Calculated properties

[r²SCAN] tetragonal LaIn(AsO4)2 (space group I-4, no. 82): frequency of the highest phonon mode = 868 cm⁻¹, frequency of the highest longitudinal optical (LO) mode at the Γ point = 868 cm⁻¹, ⟨ωph⟩ = 380 cm⁻¹, Debye temperature from the mean phonon frequency = 729 K, largest phonon DOS gap = 183 cm⁻¹, ZPE = 70.7 meV atom⁻¹
[r²SCAN+rVV10] beta-TcCl3, at a temperature of 300 K: median heat-carrier speed in the least thermally conductive direction = 1.4 km/s, median τph (heat carriers, lowest-κ direction) = 32 ps
[r²SCAN+U+rVV10] rhombohedral Cs3NaMnCl6 (space group R-3c, no. 167): Curie–Weiss temperature = -0.83 K
[r²SCAN] CuIn5S8 (space group F-43m): stiffness coefficient c11 = 98.0 GPa, stiffness coefficient c12 = 66.1 GPa, stiffness coefficient c44 = 42.6 GPa
[r²SCAN] hexagonal ThNi2H2 (space group P6/mmm, no. 191): electron–phonon coupling constant λ = 0.52, proportion of the total e-ph coupling strength λ carried by the three lowest-lying branches = 45 %, critical temperature for superconductivity = 1.3 K, superconducting critical temperature Tc (anisotropic calculation) = 1.6 K, superconducting transition temperature from the McMillan formula = 1.8 K, Allen–Dynes Tc = 1.9 K
[GGA-PBEsol] rhombohedral SrIrZn2 (space group R3m, no. 160): DOS within ~0.2 eV of EF = 0.481 states/eV per atom, average Fermi velocity = 4.336 10⁵ m/s, Voigt–Reuss–Hill shear modulus = 25.96 GPa, isotropic Young's modulus in the Voigt–Reuss–Hill (VRH) scheme = 69.11 GPa, elastic stiffness c11 = 149.4 GPa, elastic stiffness c12 = 85.44 GPa
[HSE] monoclinic AlSn4 (space group P2/c, no. 13): theoretical electronic band gap = 0.00 eV
[r²SCAN] La2Ru2Zn15 (space group R-3m): real part of the dielectric function at 633 nm = -11, imaginary part of the dielectric function at 633 nm = 24
[dielectric-dependent hybrid r²SCAN] LiF (space group Fm-3m): theoretical electronic band gap = 16.02 eV [measured: band gap 13.6 eV (direct)]
[r²SCAN] monoclinic Ag2Pt3O8 (space group C2/m, no. 12): Ag local moment = 0.23 μB
[r²SCAN+rVV10] triclinic C17H15BrO2S (space group P-1, no. 2): electric field gradient Vzz at S = -19.3 ×10²¹ V/m², quadrupole asymmetry parameter for sulfur = 0.19, magnitude of the S quadrupole coupling constant = 32.4 MHz, S NQR frequency ν_NQR (highest line) = 16.3 MHz, electric field gradient Vzz at Br = 72.9 ×10²¹ V/m², quadrupole asymmetry parameter for bromine = 0.08
[r²SCAN] monoclinic Fe2Co2Ni3 (space group C2/m, no. 12): partial DOS of Fe 3d states at EF per eV and Fe atom = 0.54, partial DOS of Co 3d states at EF per eV and Co atom = 0.66, partial DOS of Ni 3d states at EF per eV and Ni atom = 1.00
[r²SCAN] orthorhombic ScAgGa6 (space group Cmmm, no. 65): density of states at the Fermi energy = 0.38 per eV per atom
[r²SCAN+rVV10] monoclinic C4H7CuNO5 (space group P21/c, no. 14): elastic shear modulus = 11.0 GPa, elastic modulus (E) = 28.7 GPa, transverse contraction ratio = 0.30, theoretical density = 2.18 g/cm^3, bulk modulus = 24.0 GPa, universal elastic anisotropy (AU) = 2.0
[r²SCAN] rhombohedral Y8GeSi3Se4 (space group R-3m, no. 166): real part of the dielectric function at 633 nm = 4.6, imaginary part of the dielectric function at 633 nm = 10
[HSE06+TS (on r²SCAN+rVV10's structures)] hexagonal BiCo3C9O9 (space group P63mc, no. 186), scheme: MBD-FI, parts: molecules: E_latt (HSE06+TS) = 126.8 kJ/mol
[r²SCAN+rVV10 shifted to the HSE06 gap] monoclinic SrCa5P4 (space group C2/m, no. 12): refractive index n at 15° from [100] (λ = 589 nm) = 2.99, index of refraction for b-polarized light (589 nm) = 3.07, refractive index at 10° from [001] at a wavelength of 589 nm = 3.11
[r²SCAN] tetragonal ScFeSi (space group I4/mmm, no. 139): lightness in the CIE L*a*b* color space = 74, CIE 1976 a* coordinate = 1, CIELAB b* (+ yellow, − blue) = 5, CIE 1976 a,b chroma = 5
[r²SCAN+rVV10] melt-quenched amorphous 60.2Ta2O5-25Al2O3-14.8TiO2 (mol%) (remark: a learned potential made the glass): ⟨Z*⟩ of Al = 3.23 e, ⟨Z*⟩ of O = -2.32 e, ⟨Z*⟩ of Ta = 5.85 e, ⟨Z*⟩ of Ti = 4.83 e
[r²SCAN] tetragonal HfPd7 (space group I4/mmm, no. 139): avg. Bader vol. (Hf) = 12.0 Å3, avg. Bader vol. (Pd) = 15.9 Å3
[PET-MAD-S 1.6+D3(BJ) (machine-learned potential)] monoclinic Sr4Au2AsP (space group P2/m, no. 10): Voigt–Reuss–Hill shear modulus = 19.95 GPa, isotropic Young's modulus in the Voigt–Reuss–Hill (VRH) scheme = 49.60 GPa, polycrystalline Poisson's ratio ν (Hill average) = 0.243, longitudinal sound speed in the polycrystalline material = 3.232 km/s, shear sound speed (polycrystalline) = 1.883 km/s, Debye temperature ΘD from the average sound velocity = 197.2 K
[HSE06 with spin–orbit coupling] löllingite (FeAs2), conduction electrons: peak τ-scaled power factor σS²/τ at room temperature = 12 ×10¹⁰ W/(m K² s), peak τ-scaled power factor σS²/τ at 600 K = 36 ×10¹⁰ W/(m K² s), peak τ-scaled power factor σS²/τ at 900 K = 66 ×10¹⁰ W/(m K² s)
[HSE] rhombohedral Ba4SrHf5O15 (space group R-3m, no. 166): theoretical electronic band gap = 5.21 eV
[r²SCAN+U] orthorhombic BaEu2NiO5 (space group Immm, no. 71): dNN(Ni–O) = 1.90 Å, dNN(Eu–O) = 2.33 Å, dNN(Ba–O) = 2.93 Å
[r²SCAN] tetragonal Ni7AlSb2P2 (space group I4/mmm, no. 139): Drude plasma frequency = 4.28 eV, rms Fermi velocity ⟨v_F²⟩^(1/2) = 6.25 ×10⁵ m/s, bulk resistivity × electron mean free path = 17.7 ×10⁻¹⁶ Ω m², lowest plasma frequency ωp = 2.26 eV, Drude plasma energy (maximum over directions) = 5.00 eV, product of bulk resistivity and mean free path (ρ0λ) along the optimal axis = 13.3 ×10⁻¹⁶ Ω m²
[r²SCAN+rVV10 shifted to the HSE06 gap] cubic Cs2CaHgCl6 (space group Fm-3m, no. 225): threshold energy for direct absorption of 10 per micrometer = 4.80 eV, α at 589 nm (direct transitions only) = 0.00 per μm, ideal solar cell efficiency η (thickness L = 0.5 μm, direct absorption) = 0.0 %
[HSE] tetragonal BaSrW2O8 (space group I-4m2, no. 119), neutral oxygen monovacancy (V(O)) (site 1 of 2), 36 atoms per supercell: theoretical width of the largest electronic gap close to EF = 3.275 eV, theoretical ε(lowest unoccupied) − ε(highest occupied) = 3.275 eV
[PET-MAD, Reuss's bound at 300 K, on a structure that the potential relaxed and DFT didn't] chalcopyrite CuAlS2 (space group I-42d, no. 122): bulk modulus B = 79 GPa [measured: bulk modulus 99 GPa (chalcopyrite)]
[HSE] monoclinic Mg2Cd2HgSeTe4 (space group Cm, no. 8), -3% (010) biaxial strain, out-of-plane dimension fixed: theoretical direct band gap = 1.701 eV, E_strain = 18.27 meV atom⁻¹, average in-plane normal stress (+ tensile, − compressive) = -3.097 GPa
[HSE] Ba2CaTe3 (space group P-3m1): theoretical min. direct gap = 2.83 eV, theoretical energy gap including spin-orbit interaction = 1.90 eV, theoretical minimum vertical band gap in the presence of SOC = 2.58 eV
[r²SCAN] ZrO2 (space group P42/nmc), at 15 GPa: elastic stiffness c33 = 436.9 GPa, elastic stiffness c44 = 67.06 GPa, polycrystalline Poisson's ratio ν (Hill average) = 0.313, longitudinal sound speed in the polycrystalline material = 7.987 km/s, shear sound speed (polycrystalline) = 4.167 km/s, Debye temperature ΘD from the average sound velocity = 632.6 K [measured: ZrO2 (P42/nmc) at ambient pressure: Poisson's ratio 0.31 (298 K, partially stabilised with 3 mol% Y2O3); ZrO2 (phase not stated) at ambient pressure: longitudinal speed of sound 7020 m/s (ceramic, sample density 5.70 g/cm3), transverse speed of sound 3660 m/s (ceramic, sample density 5.70 g/cm3)]
[r²SCAN+rVV10] tetragonal Y4Ga2O (space group I4/mmm, no. 139): Wad on Al(111) (r²SCAN+rVV10) = 1.87 J m-2, interfacial energy γ with the aluminum (111) surface calculated using r2SCAN+rVV10 = 0.28 J m-2, wetting ratio with the aluminum (111) surface calculated using r2SCAN with the rVV10 van der Waals correction = 0.854